Simulation summary

DFT-r2SCAN gives SnB4O7 (tin tetraborate) (space group Pmn2_1) a density of 4.44 g/cm3, a formation energy with respect to competing phases of -1 meV atom⁻¹ and a cohesive energy Ec of 6.36 eV per atom. When SnB4O7 (Pmn21) is measured, the density is 4.44 g/cm³ (β, calculated from X-ray cell).
optB86b-vdW predicts that In2IBr (space group Pmma) has a density of 5.29 g/cm3 and a formation energy with respect to competing phases of 13 meV atom⁻¹.
DFT-PBE gives LaAuGe (space group P6_3/mmc) a density of 9.32 g/cm3, a formation energy with respect to competing phases of 7 meV atom⁻¹, a cohesive energy Ec of 4.55 eV per atom and a total DOS at the Fermi energy of 0.30 per eV per atom.
DFT-r2SCAN predicts that Ba2PtTe (space group Fm-3m) has a density of 7.45 g/cm3, a formation energy with respect to competing phases of 218 meV atom⁻¹ and a cohesive energy Ec of 4.30 eV per atom.